Simulation summary

With r2SCAN, we obtain for Ni3Sr2 (R-3m) (remark: the magnetic order is undecided) a net moment per formula unit of 0.52 μB.
With PBE+U, we obtain for Mn2Cs2Sb2O7 (Imm2) (remark: another spin order may be lower) a magnetic moment of 8.00 μB/formula unit.
Calculations on Cr12P7 (P-6) with r²SCAN+rVV10 (remark: the magnetic order is undecided) yield a net magnetic moment of 1.86 μB per formula unit.
With PBE+U, we obtain for WEuLuC2 (Pnma) a magnetic moment of 0.00 μB/formula unit.
With LAK, we obtain for Fe2MgSr3O9 (P-3m1) a total spin moment per formula unit of 0.00 μB.
With r²SCANh, we obtain for Bi2ZrTiO7 (P1) a net magnetic moment of 0.00 μB per formula unit.
With r2SCAN, we obtain for Rh3CeB2 (P6/mmm) (remark: the magnetic order is undecided) a magnetic moment per formula unit of 0.93 μB.
Calculations on TiAlLaSrO6 (F-43m) with B3LYP yield a magnetic moment per formula unit of 0.00 μB.
With r2SCAN, we obtain for HfZnF6 (P312) a net magnetic moment per f.u. of 0.00 μ_B.
With HSE06, we obtain for cadmium selenide (CdSe) (Fm-3m) a net moment of 0.00 μB/formula unit.
With PBEsol, we obtain for AlCu4Co2 (R3m) (remark: another spin order may be lower) a net moment per formula unit of 2.78 μB.
With PBE+U, we obtain for ReNiBa2O6 (Fm-3m) a net moment per formula unit of 3.0 μB.
Calculations on Mg3B2O2 (P-3m1) with rev-vdW-DF2 yield a magnetic moment per formula unit of 0.00 μB.
With r2SCAN, we obtain for Pt4ThK (R-3m) a magnetic moment of 0.00 μB/formula unit.
With r2SCAN, we obtain for ZrCdAs2 (P-4m2) a total spin moment per formula unit of 0.00 μB.
Calculations on Ho(OH)2Cl (P21/m) with optB86b-vdW (remark: 4f moments left out) yield a magnetic moment of 0.00 μB per formula unit.
With r2SCAN, we obtain for Zr4Rb2O9 (R-3m) a total magnetic moment of 0.00 μB per formula unit.
With r²SCAN+rVV10, we obtain for Pt3Hf2 (I4/mmm) a magnetic moment per formula unit of 0.00 μB.
Calculations on Co2Ni5Pt (Pbam) with r2SCAN yield a magnetic moment of 7.97 μB/formula unit.
Calculations on InTlCl4 (I-42m) with r²SCAN+rVV10 yield a total spin moment of 0.00 μB per formula unit.
Calculations on Rh6Ti2H (Fm-3m) with r2SCAN yield a magnetic moment of 0.00 μB/formula unit.
With r2SCAN, we obtain for ScCuSe2 (P63mc) a total magnetic moment of 0.00 μB/formula unit.
With r2SCAN, we obtain for GaLaCa (P63/mmc) a total spin moment of 0.00 μB/formula unit.
Calculations on Re2WSr2O12 (Pba2) with r2SCAN yield a net moment per formula unit of 0.00 μB.
With HSE06, we obtain for NbNi2PO7 (Cm) (remark: not the ground state) a net magnetic moment of 4.00 μB per formula unit.
Calculations on NiCo (R-3m) with WC yield a total spin moment of 2.31 μB/formula unit.
With TASK, we obtain for Ru3Si (Fm-3m) a total spin moment of 3.26 μB/formula unit.
With SCAN, we obtain for Ru3VHf2Si3 (Amm2) (remark: another spin order may be lower) a magnetic moment per formula unit of 1.41 μB.
Calculations on Y3RuI3 (P21/m) with r²SCAN+rVV10 yield a net magnetic moment of 0.00 μB/formula unit.
Calculations on NpNi2 (Fd-3m) with LDA (remark: other calculations of this phase find no net moment) yield a total magnetic moment per formula unit of 3.42 μB.
With r²SCAN+U, we obtain for manganese(II) sulfate (MnSO4) (Fdd2) a total magnetization of 0.00 μB per formula unit.
Calculations on VRuSi (Ima2) with r2SCAN yield a total magnetic moment of 0.00 μB per formula unit.